| crystal | space group | functional | E$_{hull}$ [meV atom⁻¹] | cohesive energy (E$_{coh}$) [eV per atom] | Fermi-level density of states [per eV per atom] | Sommerfeld parameter γ from the bare DOS at E$_F$ [mJ/(mol K²)] | ρ$_{calc}$ [g/cm3] | ΔH$_f$ (incl. SOC) [eV per atom] |
|---|---|---|---|---|---|---|---|---|
| hexagonal AuZr$_4$C$_2$Sb | No. 187 | r2SCAN | 64 | 6.32 | 0.64 | 12.00 | 8.40 | -0.835 |
| monoclinic In$_2$Pt$_2$Pd$_3$ | No. 12 | r2SCAN | 50 | 4.52 | 0.38 | 6.30 | 13.65 | -0.441 |